DFT results

BEEF-vdW against the same mixture run on Bi2HfO4F2 (space group I4/mmm, No. 139), compare: mixture finished: formation energy from competing phases (BEEF-vdW) = 47 meV atom⁻¹